Co3NiSi8 (Pm-3m) by optB88-vdW → density of states within about 0.4 eV of the Fermi level 0.312 states/eV per atom
HfWSi (Pnma), zinc dopant on a tungsten site, site fraction 1/8 by r²SCAN → density of states within about 0.4 eV of the Fermi level 0.367 states/eV per atom